Crystal & Space group & Theory & Remark & Total spin moment [μB per formula unit] \\
\hline
Na2MnGe2Se6 & I4/mcm, No. 140 & PBE0 & in its own antiferromagnetic order & 0.00 \\
Sc3V2Mn4N3 & I4/mmm, No. 139 & r2SCAN meta-GGA & - & 0.00 \\
BaTe3O7 & P21/c, No. 14 & r2SCAN meta-GGA & - & 0.00 \\
YAuGe & P63mc, No. 186 & r2SCAN meta-GGA & - & 0.00 \\
V2CrC2 & Cmcm, No. 63 & r2SCAN meta-GGA & - & 0.00 \\
LiCoCrF6 & Cmmm, No. 65 & r²SCAN+U & - & 0.00 \\
Sc2TiInO & P4/mmm & DFT-LDA & - & 0.00 \\
MgAg3Sn & R-3m, No. 166 & r²SCAN+rVV10 & - & 0.00 \\
SrC6H & P-6m2 & r2SCAN meta-GGA & - & 0.00 \\
SrCo2As2 & I4/mmm, No. 139 & WC & other calculations of this phase find no net moment & 1.10 \\
arsenopyrite-type RhP2 & P21/c & r2SCAN meta-GGA & - & 0.00 \\
UNb3O10 & Fddd, No. 70 & r²SCAN+U & - & 1.00 \\